DFT results

Within DFT-r2SCAN, TlBa2LaO5 (Cmc21) is found to have an effective mass of electrons along the crystallographic a axis of 0.39 m0, an electron effective mass m_e* along the b direction of 0.46 m0 and an electron effective mass along the c axis of 0.47 m0.
KCaCrCl6 (P-31c) was studied in r2SCAN+U+rVV10, where its electron effective mass in the ab plane equals 28 m0 and its electron effective mass along the c axis equals 49 m0.
rhombohedral Tl4La3YS8 (thallium lanthanum yttrium sulfide) (No. 166) was studied in r2SCAN+rVV10, where its electron effective mass in the ab plane equals 1.1 m0 and its electron effective mass along the c axis equals 3.1 m0.
orthorhombic SnSbF5 (No. 57) was studied in r2SCAN+rVV10, where its effective mass of electrons along the crystallographic a axis equals 1.3 m0, its electron effective mass m_e* along the b direction equals 1.4 m0 and its electron effective mass along the c axis equals 1.5 m0.